{"compound": "indium-oxygen glass (40 at.% In and 60 at.% O)", "system": "oxygen self-interstitial, average over sites", "method": "HSE06", "remark": "this method missed its lab check; a learned potential made the glass; only 2 of 6 sites gave a value", "vertical transition level (0 → +1) relative to the valence band maximum [eV]": -0.23, "unrelaxed charge transition level, energy below E_CBM, 0 → +1 in the 0 geometry [eV]": 2.39, "vertical transition level (-1 → -2) relative to the valence band maximum [eV]": 3.29, "unrelaxed charge transition level, energy below E_CBM, -1 → -2 in the -1 geometry [eV]": -1.13}